Simulation summary

rhombohedral In2 Ir3 Zr2 (space group R-3m, #166) was studied in r2SCAN, where its conventional cell volume (hexagonal axes, 21 atoms) equals 400.9 Å³.